When cubic Ca3PdN (Pm-3m) is calculated with r2SCAN meta-GGA, the Ca 3d contribution to N(EF) in states per eV per Ca atom is 0.37, the Pd 4d contribution to N(EF) in states per eV per Pd atom is 0.061 and the N 2p contribution to N(EF) in states per eV per N atom is 0.15.
When trigonal RbHgRuBr6 (P312) is calculated with r2SCAN+rVV10, the in-plane electron effective mass m*ab is 2.9 m_0 and the effective mass of electrons along the crystallographic c axis is 22 m_0.
We ran r2SCAN meta-GGA on tetragonal Ni12GaSn3 (P4/mmm) and found that its shear modulus G is 87.7 GPa, its Young's modulus E is 228 GPa, its Poisson's ratio is 0.30, its mass density is 9.63 g/cm^3, its B is 189 GPa and its universal elastic anisotropy (AU) is 0.47.
We ran r2SCAN+rVV10 on triclinic C8H20Cl2CoN4O4 (P-1) and found that its electron DOS effective mass is 10 m_0, its Nc at 300 K is 8.1e+20 per cm³, its energy of the next same-spin conduction band above the lowest conduction band is 1.39 eV, its ΔE from CBM to opposite-spin CBM is 1.90 eV, its valence-band density-of-states effective mass is 14 m_0 and its effective density of states at the valence band edge at 300 K is 1.4e+21 per cm³.
When the (100) surface of TaMnFeAl (F-43m) (ending in MnFe over TaAl) is calculated with r2SCAN meta-GGA, the work function is 3.70 eV.
When AlTe (P-6m2) is calculated with r2SCAN + SOC, the energy separation of the spin-split valence bands is 0.00 meV and the conduction-band spin splitting is 0.00 meV.
We ran r2SCAN meta-GGA on orthorhombic Ta6Nb5Ir (Immm) and found that its g(EF) is 0.93 per eV per atom.
When VCoNiIr (Pmmm) is calculated with r2SCAN meta-GGA, the number of electrons in occupied 5d states per Ir atom is 8.0 and the centre of gravity of the occupied Ir 5d states with respect to the Fermi energy is -3.99 eV.